Simulation summary

HfTa2MoC4 in I-4m2, neutral Mo vacancy, 32-atom cell, from the pure elements by PET-OMat-S (machine-learned potential) → ΔE_f 2.6 eV
Zr₃CN₂ in Immm, No. 71 by DFT-PBEsol → intrinsic resistivity at 300 K 12 μΩ cm
RhCuSr₂O₆ in I4/m, No. 87, for T = 300 K by DFT-r2SCAN (remark: metallic, and in good metals electrons carry most of the heat; the lattice part leaves out scattering by electrons, so may be too high) → grain-interior phonon thermal conductivity parallel to a at 100 nm grain size 2.0 W m⁻¹ K⁻¹, phonon thermal conductivity in the b direction inside one 100 nm grain 2.0 W m⁻¹ K⁻¹, lattice thermal conductivity along the c axis within a single 100 nm grain 2.1 W m⁻¹ K⁻¹
defect chalcopyrite zinc gallium sulfide in I4̄, No. 82, self-localized electron by DFT-r2SCAN (remark: no self-trapped carrier was found) → trapping energy 0.00 eV
Zr2Ni9Al in P4/mmm by DFT-r2SCAN (remark: metallic, and in good metals electrons carry most of the heat) → Pugh's ratio B/G 2.14, longitudinal sound velocity 6.09 km s⁻¹, transverse speed of sound 3.27 km s⁻¹, v_m 3.65 km s⁻¹, θ_D 472 K, minimum lattice thermal conductivity κ_min 1.3 W m⁻¹ K⁻¹
AlNiTa₄ in P4/mcc, No. 124 by DFT-r2SCAN → number of electrons in occupied 5d states per Ta atom 4.0, centroid of the occupied Ta 5d PDOS (E_F = 0) -2.08 eV, number of electrons in occupied 3d states per Ni atom 8.7, centroid of the occupied Ni 3d PDOS (E_F = 0) -2.98 eV, number of electrons in occupied 3p states per Al atom 2.5, centroid of the occupied Al 3p PDOS (E_F = 0) -3.09 eV
AuMgNaTe₂ in P2/c, No. 13 by r2SCAN+rVV10 → average electron effective mass 0.55 m₀
antimony thiophosphate in P1̄, No. 2, As_S, most favourable growth environment for this defect, position 2i, (x, y, z) = (0.2, 0.87, 0.75) by r2SCAN+rVV10 with HSE06 band edges → defect formation enthalpy with the Fermi energy at midgap 0.73 eV
NiGeO₃ in C2/c, No. 15, temperature: 300 by DFT-HSE06 → four-phonon scattering rate normalized to the total rate for heat-carrying phonons at 300 K (BTE at the HSE06 level) 4.0 %, cutoff MFP giving half of the total lattice thermal conductivity at 300 K by the BTE with the HSE06 hybrid functional 74.2 nm
Fe5Pd in Cmmm by DFT-r2SCAN → mean atomic volume 12 Å³/atom
ReH₆Cl₁₂ in P1̄, No. 2 by DFT-HSE06 → calculated smallest valence-to-conduction band separation at the same k-point 1.09 eV
BiMn(BO3)2 in P-1 by r2SCAN+U → Néel transition temperature 7.4 K, mean-field ordering temperature 12 K, θ_CW 3.9 K, energy width of the spin-wave spectrum 2.7 meV, spin-wave velocity along the fastest direction 0.56 km s⁻¹
Ga4N3P in P3m1 by DFT-PBEsol → softest optical mode frequency at q = 0 (negative if unstable) 69.66 cm⁻¹
TaNbVN3 in P-6 by SevenNet-0 (machine-learned potential) → mean atomic volume 11 Å³/atom
TiGd₂O₅ in Pnma, No. 62, for T = 300 K by DFT-r2SCAN → ω at 50% κ_ph accumulation (100 nm grains) 75 cm⁻¹, ω at 90% κ_ph accumulation (100 nm grains) 346 cm⁻¹
RhSrAs₂ in Imm2, No. 44 by DFT-r2SCAN → real part of the dielectric function at 633 nm 8.9, imaginary permittivity ε″ at 633 nm 12
Sc2Mg2AgAu2Zn in P-4m2, (001) surface, ending in ScMg over AgAu by DFT-r2SCAN → vacuum work function 3.3 eV
NiPt₇ in Fm3̄m, No. 225, +2% isotropic strain within the (001) plane by PBEsol+DMFT → largest long-lived d-shell local moment in the paramagnetic state 0.813 μ_B, largest instantaneous d-electron local moment 1.057 μ_B
ZrSiSe–1L-GaTe interface by r2SCAN+rVV10 → unrelaxed W_sep 0.280 J/m², interface distance d 3.40 Å, WF of the contact 4.91 eV, shift of the vacuum level caused by the 2D overlayer -0.0640 eV
Ta2O5 in Pmma by DFT-HSE06 → electronic dielectric constant 4.92, refractive index 2.22, optical birefringence 0.337, sub-bandgap reflectance 0.143, electronic polarizability 11.8 Å³ per formula unit [experiment: Ta2O5 (phase not stated): electronic permittivity = 4.84 (from refractive index squared), refractive index = 2.28 (at 400 nm)]
MoTi₃N₄ in Pm3̄m, No. 221 by DFT-r2SCAN → EFG V_zz (Ti) -1.07 ×10²¹ V/m², Ti-site field-gradient asymmetry parameter 0.00, abs(C_Q) for Ti 6.41 MHz, max. NQR freq. (Ti) 1.37 MHz, EFG V_zz (Mo) 0.00 ×10²¹ V/m²
InNi₂Mg(101̄0) surface in P6₃/mmc, No. 194, 11.1 Å thin film by DFT-HSE06 → vacuum work function 4.3 eV
IrCo₂Cr in P4/mmm, No. 123 by r2SCAN + spin-orbit coupling → m_orb(Cr) for M ∥ c 0.026 μ_B, m_orb(Co) for M ∥ c 0.083 μ_B, orbital moment of Cr for a-axis magnetisation 0.004 μ_B, orbital moment of Co for a-axis magnetisation 0.081 μ_B
Ru2NiCu in P2/m, neutral Ni-on-Cu antisite, 32-atom cell, from the pure elements by DFT-r2SCAN → ΔE_f -0.3 eV